Simulation summary

formula	space group	functional	least direct gap by evGW0 [eV]
Bi2Al4O9	Pbam	evGW0 from r2SCAN	5.09